Simulation summary

* CaAuSb in P63/mmc, hexagonal, 121Sb nuclear gamma resonance (NGR) spectrum: DFT (r2SCAN) isomer shift (IS) at the Sb site relative to InSb 1.52 mm/s, Sb quadrupole coupling constant 9.28 mm/s, Vzz at the Sb nucleus -21.2 ×10²¹ V/m², asymmetry parameter of the electric field gradient at Sb 0.00
* CrFe3Rh4 in P4/mmm, tetragonal: DFT (r2SCAN) Vzz at the Cr nucleus -1.51 ×10²¹ V/m², asymmetry parameter of the electric field gradient at Cr 0.34, absolute value of eQV_zz/h at the chromium nucleus 5.48 MHz, highest NQR transition frequency for Cr 2.79 MHz, Vzz at the Rh nucleus -1.31 ×10²¹ V/m², asymmetry parameter of the electric field gradient at Rh 0.11
* single-layer GaS contacted by Mg(0001): r2SCAN+rVV10 with HSE06 band edges (remark: this method failed a lab check: a barrier's change between two contacts, against spectra) φBn 0.432 eV, φBp 2.84 eV
* U3Sb2Te in P-3m1, trigonal: r2SCAN+rVV10 magnetic moment per atom 0.0 Bohr magnetons per atom
* Sr2CuOsO6 in I4/m: r2SCAN+U Vzz at the Sr nucleus -3.44 ×10²¹ V/m², asymmetry parameter of the electric field gradient at Sr 0.00, absolute value of eQV_zz/h at the strontium nucleus 25.4 MHz, highest NQR transition frequency for Sr 4.23 MHz, Vzz at the Cu nucleus -17.3 ×10²¹ V/m², asymmetry parameter of the electric field gradient at Cu 0.00
* TlAgB2Br8 in R-3, rhombohedral: r2SCAN+rVV10 absolute value of eQV_zz/h at the boron nucleus 0.153 MHz, highest NQR transition frequency for B 0.076 MHz
* Sc5TiN6 in C2/m, neutral Ti vacancy, Ti-rich: DFT (r2SCAN) unrelaxed defect formation energy 8.87 eV
* Cs4CuP2Cl12 in C2/m, monoclinic: r2SCAN+rVV10 ΔE_hull 0.0 meV atom⁻¹, atomization energy per atom 3.10 eV atom⁻¹, mass per unit volume 3.36 g/cc
* Ba2MgReO6 in Fm-3m: DFT (r2SCAN) CIELAB lightness 45, a* coordinate in CIELAB color space 0.00, CIE b* -9, metric chroma C*ab 9
* La3CoIn3Si2 in P-62m, hexagonal: DFT (r2SCAN) mean atomic volume 24 Å³/atom
* C3H5KO4 in P21/c: r2SCAN+rVV10 nearest-neighbour H–O distance 0.98 angstrom, nearest-neighbour H–C distance 1.09 angstrom, nearest-neighbour C–O distance 1.25 angstrom, nearest-neighbour K–O distance 2.67 angstrom
* lanthanum monogermanide in Cmcm, orthorhombic: DFT (r2SCAN) B0 65 GPa
* NaYOsH6 in F-43m, cubic, at 8 gigapascals: DFT (r2SCAN) static εr 10
* Ba2MgC6O6N6 in R-3, rhombohedral, nitrogen on the oxygen site (N_{O}): r2SCAN with HSE06 band edges no-phonon line energy for electron trapping by the defect in charge state 0 2.88 eV, E_rel (e⁻ capture at q = 0) 1.02 eV, average vibrational quantum for electron capture by a centre of charge 0 108 meV, configuration-coordinate crossing-point barrier for electron capture by the 0 charge state 0.84 eV, photoluminescence peak energy for radiative recombination of a conduction-band electron with the defect in charge state 0 1.85 eV, FWHM at 300 K of the luminescence from electron capture by a centre of charge 0 0.79 eV
* scheelite lutetium orthovanadate, fluorine-for-oxygen substitution (F_{O}), at the defect's most favorable μ limit: r2SCAN with HSE06 band edges E_form at the VBM (q = +1) -2.19 eV, E_form at the VBM (q = 0) 0.59 eV
* Sr2PdZn5 in Cmcm, orthorhombic: DFT (r2SCAN) imaginary dielectric function ε2 (interband only) at 0.5 eV 98, imaginary dielectric function ε2 (interband only) at 0.75 eV 69, imaginary dielectric function ε2 (interband only) at 1 eV 52, imaginary dielectric function ε2 (interband only) at 1.25 eV 37, imaginary dielectric function ε2 (interband only) at 1.5 eV 26, imaginary dielectric function ε2 (interband only) at 2 eV 16
* Ir2ZnIn4 in R-3m, rhombohedral: DFT (r2SCAN) spectral width of the hyperbolic regime 0.00 eV, mean imaginary dielectric constant ε₂ due to interband transitions at wavelengths of 800 to 2500 nm 34
* wurtzite indium antimonide in P63mc, hexagonal, interstitial indium (In_{i}): r2SCAN+rVV10 with HSE06 band edges (remark: further charges may be stable) (1+/0) thermodynamic transition level above the valence band edge 0.37 eV, (1+/0) thermodynamic transition level below the conduction band edge 0.00 eV
* Zn3Al4Cr2O12 in C2/m, monoclinic: r2SCAN+U average Bader volume of Zn 10.3 Å3, average Bader volume of Al 3.2 Å3, average Bader volume of Cr 7.6 Å3, average Bader volume of O 12.1 Å3
* lithium borohydride monoammoniate in Pnma, orthorhombic: r2SCAN+rVV10 shifted to the HSE06 gap na(589 nm) 1.49, refractive index at 589 nm for light polarized along b 1.51, refractive index along the c axis at 589 nm 1.50
* FeRuO4 in I41md, tetragonal: r2SCAN+U calculated hydrostatic deformation potential of the lowest direct gap (dE/d ln V) 1.02 eV, slope of ln(magnetic moment) vs. ln(volume) 0.55, bulk modulus under hydrostatic loading 212 GPa
* YMg9Pd2 in I41/amd, tetragonal: DFT (r2SCAN) abs. cross section per particle volume (small sphere in water, 400–700 nm) 20 μm²/μm³, abs. cross section per particle volume (small sphere in water, 700–1350 nm) 3.4 μm²/μm³
* bcc Nb(100) on top of cubic TaN(100): r2SCAN+rVV10 separation work 3.01 J m-2, smallest cross-interface atomic separation 2.22 angstrom, work function difference (Nb minus TaN) 0.509 eV
* potassium hexabromoniobate(IV) in I4/mmm, tetragonal: r2SCAN+rVV10 shifted to the HSE06 gap refractive index for 589 nm light polarised normal to the c axis 2.01, refractive index along the c axis at 589 nm 2.17
* ZrPtSTe3 in Pm, monoclinic: HSE06+D3(BJ) density of electronic states g(E) within roughly 0.4 eV on either side of the Fermi level 0.153 states/eV per atom
* cubic Laves phase LaNi2: DFT (r2SCAN) 11 component of the elastic stiffness tensor in Voigt notation 145 GPa, 12 component of the elastic stiffness tensor in Voigt notation 92.8 GPa, 44 component of the elastic stiffness tensor in Voigt notation 33.5 GPa
* Li5PuO5 in C2/m: r2SCAN+U n(Pu 6d) per atom summed over filled states 1.7, band center ε_6d − E_VBM of occupied Pu states -3.60 eV, n(Pu 5f) per atom summed over filled states 4.7, band center ε_5f − E_VBM of occupied Pu states -1.51 eV, n(O 2p) per atom summed over filled states 5.0, band center ε_2p − E_VBM of occupied O states -2.40 eV
* Be4Mn2B2O11 in Cc, monoclinic: hybrid DFT (HSE06) maximum atomic magnetic moment μ_max 2.50 Bohr magnetons, magnetization 0.00 T, FM stabilisation energy against the most favourable competing order -15 meV per magnetic atom
* La2S2BrI in Pmm2: r2SCAN+D4 min. optical phonon freq. at Γ (imag. as negative) 15.82 cm⁻¹, mean clamped-ion dielectric constant 4.359, orientationally averaged refractive index in the long-wavelength limit 2.088
* PrGdCl3 in C2/m: r2SCAN+rVV10 (remark: 4f levels left out) ΔE_hull 0.0 meV atom⁻¹, mass per unit volume 4.83 g/cc, net magnetic moment excluding Pr 4f moments 0.00 μB per formula unit
* CaZrGeO5 in P-1, triclinic: DFT (r2SCAN) percent change in lattice parameter a per 1% change in volume 0.42, percent change in lattice parameter b per 1% change in volume 0.17, relative change in cell parameter c (%) for a relative volume change of 1% 0.40
* RhGa12Al6 in P-1: DFT (r2SCAN) density of states at the Fermi energy 0.31 per eV per atom